{"formula": "Sc₃As₂S", "sg": "P3̄m1", "xc": "revTPSS", "electronic DOS in a window of about ±0.2 eV centered on the Fermi energy [states/eV per atom]": 0.293}
{"formula": "Hf₄RhCu(101) surface", "sg": "P4/mmm", "case": "12.2 Å thick film", "xc": "WC", "electronic DOS in a window of about ±0.2 eV centered on the Fermi energy [states/eV per atom]": 0.798}
{"formula": "YNi2CuGa4", "sg": "R-3m", "case": "(11-20) surface, 8.1 Å film", "xc": "r2SCAN+rVV10", "remark": "doubtful", "electronic DOS in a window of about ±0.2 eV centered on the Fermi energy [states/eV per atom]": 0.422}
{"formula": "Ti₃VC₂P₂", "sg": "P3m1", "xc": "WC", "electronic DOS in a window of about ±0.2 eV centered on the Fermi energy [states/eV per atom]": 0.512}
{"formula": "Fe7GaAl4", "sg": "P-3m1", "case": "(10-10) surface, 3.5 Å film", "xc": "DFT-r2SCAN", "electronic DOS in a window of about ±0.2 eV centered on the Fermi energy [states/eV per atom]": 0.561, "spin polarization ratio near the Fermi energy [%]": -27.79, "max. atomic spin moment m_s [Bohr magnetons]": 2.816}
{"formula": "α-Ti", "sg": "P63/mmc", "case": "-2.4% uniaxial strain along [1-100], other dimensions held", "xc": "DFT-HSE06", "electronic DOS in a window of about ±0.2 eV centered on the Fermi energy [states/eV per atom]": 0.548, "average v_F [10⁵ m/s]": 4.262}
{"formula": "NbO₂", "sg": "Fm3̄m", "measured": "NbO2 (tetragonal, I41/a): shear modulus 97.7 GPa (298 K, Hill average from single-crystal constants, ultrasonic pulse), Poisson's ratio 0.319 (296 K, Hill average from single-crystal constants, ultrasonic pulse)", "xc": "DFT-PBEsol", "electronic DOS in a window of about ±0.2 eV centered on the Fermi energy [states/eV per atom]": 1.163, "average v_F [10⁵ m/s]": 1.896, "isotropic shear modulus μ (Hill approximation) [GPa]": 65.62, "Hill Young's modulus E_H [GPa]": 182.9, "relative energy E_rel (reference: I41/a structure) [meV/atom]": 203.3, "Poisson's ratio from the Hill-averaged bulk and shear moduli": 0.393}
{"formula": "La3Pd2Ag", "sg": "R-3c", "case": "(11-20) surface, 3.8 Å film", "xc": "DFT-HSE06", "remark": "doubtful: the cell's symmetry or starting geometry may have kept it from a lower structure", "electronic DOS in a window of about ±0.2 eV centered on the Fermi energy [states/eV per atom]": 0.633}
{"formula": "B20 MnSi", "measured": "ordered moment 0.4 μB (B20, for Mn, approximate, helical ordered state)", "xc": "DFT-HSE06", "electronic DOS in a window of about ±0.2 eV centered on the Fermi energy [states/eV per atom]": 0.320, "spin polarization ratio near the Fermi energy [%]": -27.64, "max. atomic spin moment m_s [Bohr magnetons]": 3.054}
{"formula": "YScNb₃C₄", "sg": "Cm", "case": "+2.4% (001) biaxial strain, out-of-plane dimension fixed", "xc": "DFT-r2SCAN", "electronic DOS in a window of about ±0.2 eV centered on the Fermi energy [states/eV per atom]": 0.346, "ΔE vs. the undeformed cell [meV/atom]": 22.57, "mean in-plane stress σ_∥ (positive = tensile) [GPa]": 10.43}
{"formula": "CsAgAsCl₆", "sg": "C2", "case": "+0.5% [001] uniaxial strain", "xc": "DFT (LDA)", "remark": "doubtful: the average over energy may be far from the value at the Fermi level itself, and can even change the other way", "electronic DOS in a window of about ±0.2 eV centered on the Fermi energy [states/eV per atom]": 0.576}
{"formula": "MgHf₂C(112̄0) surface", "sg": "R3m", "case": "6.5 Å thick film", "xc": "BEEF-vdW", "electronic DOS in a window of about ±0.2 eV centered on the Fermi energy [states/eV per atom]": 0.686}